DFT results

r²SCAN run on HoCo3B2 (space group P6/mmm, no. 191) finished: formation energy from the elements = -0.45 eV/atom
r²SCAN run on Ti3V2Ge3 (space group P63/mcm, no. 193) finished: formation energy from the elements = -0.68 eV/atom